First-principles data

formula & symmetry & theory & volume of the conventional unit cell (96 atoms) [Å³] \\
\hline
Sc$_3$Ni$_2$Zn & Fd$\bar{3}$m, no. 227 & r2SCAN & 1588 \\